Simulation summary

When the (110) surface plane of monoclinic Mn₂Fe in C2/c (Mn termination above Mn and Fe) is calculated with r²SCAN, the direction-averaged surface stress (tensile positive) is 1.2 N/m.
We ran r²SCAN on the (103) surface plane of tetragonal Y₂Sc₄Ge₃O₂ in I4/mmm (Ge termination above Sc) and found that its direction-averaged surface stress (tensile positive) is 1.6 N/m.
We ran r²SCAN on the (101) surface of Sr5InGe2 in I4/mcm (ending in half a plane of In over Sr) and found that its direction-averaged surface stress (tensile positive) is 0.0 N/m.
We ran r²SCAN on the (101̄) surface plane of monoclinic Ca₄Ir₈As₇ in P2₁/m (a half layer of As termination above Ir, Ir, Ca, Ir, As, 2 As and CaIr) and found that its direction-averaged surface stress (tensile positive) is 0.7 N/m.
When the (112̄0) surface plane of wurtzite GaSb in P6₃mc (GaSb termination above GaSb) is calculated with r2SCAN+rVV10, the direction-averaged surface stress (tensile positive) is 0.3 N/m.
When the (101) surface plane of tetragonal Ba₃Sc₂O₇ in I4/mmm (a half layer of Ba termination above O, Ba and O) is calculated with r²SCAN, the direction-averaged surface stress (tensile positive) is 0.5 N/m.
We ran r²SCAN on the (112) surface of Mn4GaAl3 in Pmmm (ending in Mn4GaAl3 over Mn4GaAl3) and found that its direction-averaged surface stress (tensile positive) is 0.6 N/m.
When the (001) surface plane of orthorhombic MnCo₃Ga₂ in Cmmm (a half layer of Co termination above MnGa₂) is calculated with r²SCAN, the direction-averaged surface stress (tensile positive) is 1.5 N/m.
When the (100) surface plane of monoclinic YAgSn₂S₄ in P2/m (a half layer of AgSn termination above 2 S) is calculated with r²SCAN, the direction-averaged surface stress (tensile positive) is -0.2 N/m.
When the (011) surface of YAgZrS4 in Imma (ending in half a plane of Y over Ag) is calculated with r²SCAN, the direction-averaged surface stress (tensile positive) is -0.4 N/m.
We ran r²SCAN on the (110) surface plane of cubic Laves phase LaPt₂ (a half layer of LaPt termination above Pt) and found that its direction-averaged surface stress (tensile positive) is 1.8 N/m.
We ran r²SCAN on the (311̄) surface plane of monoclinic Mg₂Ti₃O₈ in C2/m (O termination above O and TiO) and found that its direction-averaged surface stress (tensile positive) is 1.6 N/m.
We ran r2SCAN+rVV10 on the (100) surface plane of monoclinic BaAgAuBi₂ in P2₁/m (Au termination above Ba) and found that its direction-averaged surface stress (tensile positive) is 0.8 N/m.
We ran r²SCAN on the (105) surface of Li2TaO3 in Immm (ending in Li over O) and found that its direction-averaged surface stress (tensile positive) is -0.8 N/m.
When the (001) surface plane of orthorhombic CaGe in Cmcm (a half layer of CaGe termination above CaGe) is calculated with r²SCAN, the direction-averaged surface stress (tensile positive) is 1.3 N/m.
We ran r²SCAN on the (214) surface plane of triclinic V₄O₇ in P1̄ (a half layer of O termination above a half layer of O and V₄O₃) and found that its direction-averaged surface stress (tensile positive) is 0.2 N/m.
When the (001) surface plane of orthorhombic Zr₆ON₂ in Pnnm (a half layer of Zr₂O termination above Zr₂N) is calculated with r²SCAN, the direction-averaged surface stress (tensile positive) is 1.2 N/m.
We ran r²SCAN on the (100) surface of W3CoB3 in Cmcm (ending in W3CoB3 over W3CoB3) and found that its direction-averaged surface stress (tensile positive) is 3.3 N/m.
We ran r²SCAN on the (110) surface plane of cubic Li₃Au in Fm3̄m (Li₃Au termination above Li₃Au) and found that its direction-averaged surface stress (tensile positive) is 0.1 N/m.
We ran r²SCAN on the (100) surface plane of orthorhombic YRhGe₂ in Immm (YRhGe₂ termination above YRhGe₂) and found that its direction-averaged surface stress (tensile positive) is 2.0 N/m.
When the (101̄4) surface plane of rhombohedral TlNdTe₂ in R3̄m (Te termination above TlNd) is calculated with r2SCAN+rVV10 (remark: 4f levels left out), the direction-averaged surface stress (tensile positive) is 0.3 N/m.
When the (111) surface plane of rock-salt NbC (a half layer of Nb termination above C) is calculated with r²SCAN, the direction-averaged surface stress (tensile positive) is 0.5 N/m.
We ran r²SCAN on the (110) surface plane of cubic Mg₂Si in Fm3̄m (a half layer of Mg₂Si termination above Mg₂Si) and found that its direction-averaged surface stress (tensile positive) is 0.4 N/m.
When the (112̄) surface plane of monoclinic Sb₂Se₃ in P2₁/c (Se termination above Se (out of SbSe), a half layer of Se, Sb (out of SbSe) and Sb) is calculated with r2SCAN+rVV10, the direction-averaged surface stress (tensile positive) is -0.2 N/m.
We ran r²SCAN on the (100) surface plane of tetragonal MgPt₅P in P4/mmm (a half layer of MgPt₂ termination above Pt₃P) and found that its direction-averaged surface stress (tensile positive) is 1.3 N/m.
When the (101̄0) surface plane of trigonal NiRh₃Ga₂ in P3̄m1 (a half layer of NiRh termination above RhGa) is calculated with r²SCAN, the direction-averaged surface stress (tensile positive) is 1.9 N/m.
When the (001) surface of TiIr in P4/mmm (ending in half a plane of Ti over Ir) is calculated with r²SCAN, the direction-averaged surface stress (tensile positive) is 2.0 N/m.
We ran r²SCAN on the (011) surface plane of monoclinic PbP₇ in P2₁/c (P termination above Pb) and found that its direction-averaged surface stress (tensile positive) is 0.1 N/m.
We ran r²SCAN on the (201̄) surface plane of monoclinic La₃Ga₄Al₂ in C2/m (Ga termination above La) and found that its direction-averaged surface stress (tensile positive) is 1.0 N/m.
When the (111) surface plane of orthorhombic Ca₂AgSi₃ in Fmmm (2 Si termination above 2 Ca) is calculated with r²SCAN, the direction-averaged surface stress (tensile positive) is 0.8 N/m.
When the (0001) surface plane of rhombohedral MnWO₃ in R3̄ (Mn termination above 3 O) is calculated with r2SCAN+U, the direction-averaged surface stress (tensile positive) is -1.1 N/m.
We ran r²SCAN on the (111) surface plane of L21 Zr₂TiAl (a half layer of Al termination above Zr) and found that its direction-averaged surface stress (tensile positive) is 2.4 N/m.